- Sn2Rh (Fm-3m): r2SCAN meta-GGA ρ 8.84 g/cm^3, cohesive energy per atom 4.39 eV atom⁻¹, density of states at the Fermi level 0.38 per eV per atom; vs measured: Sn2Rh (CoGe2 type): density 9.39 g/cm³ (low-temperature form)